Computed values

Calculations on BaRh3Ge2 in Imma with DFT (r2SCAN) yield an energy of formation of -0.72 eV per atom.

Calculations on Ca2CoNiSi6 in Amm2 with DFT (r2SCAN) yield a density of 3.65 g/cm³, an energy above competing phases of 62 meV/atom, a cohesive energy of 4.59 eV/atom and a states at Fermi level of 0.42 per eV per atom.

Calculations on LiGeP in P63mc with DFT (r2SCAN) yield a density of 3.25 g/cm³ and a cohesive energy of 3.30 eV/atom.

With DFT (PBEsol), we obtain for wurtzite boron monophosphide in P6_3mc ((11-20) biaxial strain, ε_∥ = -3.6%, ε_⊥ = 0) an energy relative to the unstrained cell of 47.12 meV/atom and a mean in-plane stress, positive in tension of -19.45 GPa.

Calculations on cubic aluminum monophosphide ((001)-plane biaxial strain: -0.5%) with DFT (PBE) yield a mean electron mass of 0.33 electron masses.

With r²SCAN+U, we obtain for RbVCl3 in Pm-3m an energy of formation of -1.88 eV per atom.

Calculations on AcOF (actinium oxyfluoride) in R-3m with hybrid DFT (HSE06) yield a calculated band gap of 5.35 eV.

With DFT (r2SCAN), we obtain for MgGa2 in P63/mmc a density of 4.94 g/cm³, an energy above competing phases of -4 meV/atom, a cohesive energy of 2.61 eV/atom and a states at Fermi level of 0.23 per eV per atom.

Calculations on KMgBe3F9 in R3 with r²SCAN0 yield an energy of formation of -3.64 eV per atom.

Calculations on LiSiAsS in P3m1 with hybrid DFT (HSE06) yield a calculated least direct gap of 2.33 eV.

With DFT (LDA), we obtain for a 2D sheet of Al2GeI2 (double layer, interlayer rotation 180°, I at the Al top site) a density of states within about 0.2 eV of the Fermi level of 0.221 states/eV per atom and a binding energy of the two layers of 0.147 J/m².

With DFT (r2SCAN), we obtain for KLiSrH4 in I4mm an energy of formation of -0.49 eV per atom.

Calculations on VNbO4 in Cmmm with DFT (PBE) (remark: doubtful: it includes the strain energy of another functional's geometry) yield an energy of formation of -2.46 eV per atom.

Calculations on Cr5F12 in P-1 with r²SCAN+U yield a calculated band gap of 1.90 eV.

Calculations on LiMn6Sb6 in P-62m with DFT (r2SCAN) yield a volume of 20.9 Å³ per atom.

With MACE-MPA-0 (machine-learned potential), we obtain for TiRu3Nb2 in P-3m1 an elastic constant C11 of 239.7 GPa, an elastic constant C12 of 180.5 GPa, an elastic constant C13 of 163.2 GPa, an elastic constant C33 of 258.8 GPa and an elastic constant C44 of 19.46 GPa.